Simulation summary

Task: estimate the r2SCAN+rVV10 result for pyrite-type PbO2 (space group Pa-3).
Answer: unit cell volume 153.0 Å³, number of formula units Z 4 and volume per atom 12.75 Å³